{"compound": "CaNi4Sn2", "space_group": "I4/mcm", "method": "r²SCAN", "highest Γ-point phonon frequency without LO–TO splitting [cm-1]": 265, "lowest optical phonon frequency [cm-1]": 89, "Ca vibrational wavenumber (in phase with its own images) [cm-1]": 157}